Formula & Symmetry & Case & Method & Remark & Result & measured \\
\hline
intermetallic LaCu₃Zn₂ & P6/mmm, #191 & - & r2SCAN meta-GGA & - & plasma frequency 5.00 eV; √⟨v_F²⟩ 5.46 ×10⁵ m/s; product of resistivity and mean free path 11.3 ×10⁻¹⁶ Ω m²; minimum plasma frequency 3.88 eV; maximum plasma frequency 6.69 eV; best-axis ρλ 7.01 ×10⁻¹⁶ Ω m² & - \\
calcium bismuth vanadium oxide Ca₂BiVO₆ & Cmc2₁, #36 & F replacing O, 8b site (0.15, 0.5, 0.75), under growth conditions most favorable to the defect & r²SCAN with HSE06 band edges & further charges may be stable & E_form (EF at midgap) 0.54 eV & - \\
calcium lanthanum cobalt phosphide CaLaCo₄P₄ & P4/mmm, #123 & - & r2SCAN meta-GGA & - & compression modulus 106 GPa & - \\
Zr₃GeC & Cmcm, #63 & - & r2SCAN meta-GGA & - & dNN(Zr–C) 2.30 Å; dNN(Zr–Ge) 2.79 Å & - \\
HfTa3Mn4 & P4/mmm & - & r2SCAN meta-GGA & - & DOS at EF with SOC 0.59 per eV per atom; spin-orbit-corrected cohesive energy E_coh 5.29 eV atom⁻¹ & - \\
CdS & P42/mnm & (100) surface, 10.6 Å film & HISS & - & surface electron affinity (EA) 3.96 eV & CdS (P63mc): surface electron affinity = 4.5 eV (n-type) \\
GGG (Gd₃Ga₅O₁₂) & Ia3̄d, #230 & - & r2SCAN meta-GGA & - & average Bader charge of Gd 2.20 e; average Bader charge of Ga 1.95 e; average Bader charge of O -1.36 e & - \\
intermetallic MgTiIrAl & F4̄3m, #216 & - & r2SCAN meta-GGA & - & energy above the convex hull 7 meV atom⁻¹; cohesive energy Ec 5.01 eV atom⁻¹; density 8.06 g cm⁻³; energy of formation including the spin-orbit interaction -0.724 eV atom⁻¹ & - \\
Ge₇Si₂₅ & P1, #1 & holes & HSE06 + spin-orbit coupling & - & maximum power factor per unit relaxation time (PF/τ) at 300 K 13 ×10¹⁰ W/(m K² s); maximum power factor per unit relaxation time (PF/τ) at 600 K 37 ×10¹⁰ W/(m K² s); maximum power factor per unit relaxation time (PF/τ) at 900 K 63 ×10¹⁰ W/(m K² s) & - \\
intermetallic Pd₄Ag₃Al & I4/mmm, #139 & - & r2SCAN meta-GGA & - & modulus of rigidity 39.5 GPa; modulus of elasticity 109 GPa; Poisson's ratio 0.38; density 10.4 g cm⁻³; K 145 GPa; universal anisotropy factor AU 3.6 & - \\
cesium neptunium sulfide Cs₂Np₂S₅ & Cmce, #64 & - & HSE06 hybrid DFT & - & calculated direct gap Eg^dir 0.84 eV & - \\
PdCu₃(110) (Pm3̄m)/lanthanum tristannide (100) (Pm3̄m) interface & - & - & r²SCAN+rVV10 & - & work of separation (WoS) 2.73 J/m2; smallest cross-interface atomic separation 2.54 Å; work function difference (film minus the substrate) -0.123 eV & - \\
molybdenum diphosphide (MoP₂) & Cmc2₁, #36 & uniaxial strain ε = +0.75% along [100] & PET-OMAD-S (machine-learned potential) & - & strain energy 0.503 meV atom⁻¹; longitudinal stress in uniaxial tension (+) or compression (−) 1.498 GPa & - \\
Ru₆BSi₂ & P6̄2m, #189 & - & DFT (PBEsol) & - & formation enthalpy -0.29 eV atom⁻¹ & - \\
intermetallic Ti₂FeCo₃ & R3̄m, #166 & - & r2SCAN meta-GGA & - & Bader volume averaged over Ti sites 10.5 Å^3; Bader volume averaged over Fe sites 13.3 Å^3; Bader volume averaged over Co sites 13.9 Å^3 & - \\
thallium uranium telluride Tl₄UTe₅ & I4/m, #87 & - & r²SCAN+rVV10 & - & plasma frequency 3.84 eV; √⟨v_F²⟩ 6.63 ×10⁵ m/s; product of resistivity and mean free path 24.0 ×10⁻¹⁶ Ω m²; minimum plasma frequency 0.85 eV; maximum plasma frequency 6.54 eV; best-axis ρλ 8.37 ×10⁻¹⁶ Ω m² & - \\
barium manganese iridium oxide BaMnIrO₆ & P312, #149 & - & r²SCAN + spin-orbit coupling & - & m_orb(Mn) for M ∥ [1 1̄ 0] -0.017 μ_B & - \\
GeH₃BCl₅NSi & P2₁/m, #11 & P = 3 GPa & rVV10 & - & mh* (harmonic average over directions) 1.944 m_e & - \\
anti-K2NiF4-type Sr₄P₂O & - & (101)-oriented surface, Sr termination above P, from the bulk band edges & r²SCAN+rVV10 & - & surface ionisation energy 2.64 eV & - \\
copper zinc palladium fluoride CuZnPdF₆ & P3̄1c, #163 & - & r2SCAN meta-GGA & - & local magnetic moment on Cu -0.74 μ_B; local magnetic moment on Pd 1.41 μ_B & - \\
lithium barium rhodium oxide LiBa₃RhO₆ & C2/c, #15 & - & r2SCAN meta-GGA & - & energy separation between the spin-up and spin-down valence band maxima 0.33 eV; opposite-spin conduction band edge above the CBM 2.52 eV & - \\
intermetallic Fe₄Ni₃ & P6/mmm, #191 & - & r2SCAN meta-GGA & - & compression modulus 187 GPa & - \\
CeCu3Mn4O12 & Im-3 & - & r²SCAN+U & - & principal EFG component Vzz at the Ce site 0.00 ×10²¹ V/m²; principal EFG component Vzz at the Cu site -5.82 ×10²¹ V/m²; copper electric field gradient (EFG) asymmetry parameter 0.41; magnitude of the Cu quadrupole coupling constant 31.0 MHz; highest Cu NQR frequency 15.9 MHz; principal EFG component Vzz at the Mn site -0.99 ×10²¹ V/m² & - \\
cesium silver telluride CsAgTe & P4/nmm, #129 & - & DFT-LDA & - & calculated lowest direct bandgap 0.739 eV & - \\